Calculated properties

Ni6VW (P4/mmm) | r2SCAN | √⟨v_F²⟩ 3.75 10⁵ m/s | plasma frequency along the a axis 4.60 eV | Drude plasma frequency for E ∥ b 4.60 eV | ω_p,c 3.08 eV
Au6CdY2 (I4/mmm) | r2SCAN | √⟨v_F²⟩ 8.20 10⁵ m/s | plasma frequency along the a axis 5.32 eV | Drude plasma frequency for E ∥ b 5.32 eV | ω_p,c 5.03 eV
GaMg2Pt2 (Immm) | r2SCAN | √⟨v_F²⟩ 10.28 10⁵ m/s | plasma frequency along the a axis 8.62 eV | Drude plasma frequency for E ∥ b 5.06 eV | ω_p,c 6.05 eV
Au2Pt3 (R-3m) | r2SCAN | √⟨v_F²⟩ 5.06 10⁵ m/s | plasma frequency along the a axis 7.12 eV | Drude plasma frequency for E ∥ b 7.12 eV | ω_p,c 5.81 eV
Hg2Ti (P-3m1) | r2SCAN | √⟨v_F²⟩ 3.66 10⁵ m/s | plasma frequency along the a axis 3.32 eV | Drude plasma frequency for E ∥ b 3.32 eV | ω_p,c 5.03 eV
CaHf3N4 (P6_3/mmc) | r2SCAN | √⟨v_F²⟩ 7.00 10⁵ m/s | plasma frequency along the a axis 4.99 eV | Drude plasma frequency for E ∥ b 4.99 eV | ω_p,c 3.79 eV
ScSn (Cmcm) | r2SCAN | √⟨v_F²⟩ 4.60 10⁵ m/s | plasma frequency along the a axis 2.52 eV | Drude plasma frequency for E ∥ b 2.93 eV | ω_p,c 5.09 eV
ZrTi2 (C2/m) | r2SCAN | √⟨v_F²⟩ 3.02 10⁵ m/s | plasma frequency along the a axis 3.03 eV | Drude plasma frequency for E ∥ b 3.83 eV | ω_p,c 3.56 eV